Simulation summary

RbAlF4 (Amm2)
functional: DFT (r2SCAN)
density: 3.52 g/cm³
energy above competing phases: 31 meV/atom
cohesive energy: 4.93 eV/atom

Co₃Be₄S₇ (C2)
functional: DFT (r2SCAN)
density: 3.25 g/cm³
energy above competing phases: 32 meV/atom
cohesive energy: 4.46 eV/atom

tellurium tetrachloride (Pna2₁)
functional: r²SCAN+rVV10
density: 3.05 g/cm³
energy above competing phases: 12 meV/atom
cohesive energy: 2.34 eV/atom
experiment: TeCl4 (C2/c): density 3 g/cm³ (298 K), cohesive energy 2.11 eV per atom (heats of formation)

SnGd₂I₂ (P3̄m1)
functional: r²SCAN+rVV10
density: 6.34 g/cm³
energy above competing phases: -19 meV/atom
cohesive energy: 4.27 eV/atom

Sn₄AuCs₃ (Imm2)
functional: DFT (r2SCAN)
density: 4.98 g/cm³
energy above competing phases: 27 meV/atom
cohesive energy: 2.71 eV/atom

Co2SiO4 (Fd-3m)
functional: r²SCAN+U+rVV10
density: 5.19 g/cm³
energy above competing phases: 12 meV/atom
experiment: density 5.17 g/cm³ (spinel)

sodium peroxide (Pnma)
functional: DFT (r2SCAN)
density: 2.66 g/cm³
energy above competing phases: -81 meV/atom
cohesive energy: 3.15 eV/atom
experiment: Na2O2 (hexagonal, P-62m): density 2.6 g/cm³

RhTi₇ (C2/m)
functional: DFT (PBE)
density: 5.49 g/cm³
cohesive energy: 5.55 eV/atom
states at Fermi level: 1.45 per eV per atom